Ba3Rh2Sn3 (space group Cmcm) by DFT (r2SCAN) → energy above the ground-state hull 78 meV atom⁻¹, energy of cohesion 3.99 eV per atom, density of states at the Fermi energy 0.67 per eV per atom, γ_bare 12.64 mJ/(mol K²), ρ 6.69 g/cc, E_form (SOC) -0.640 eV per atom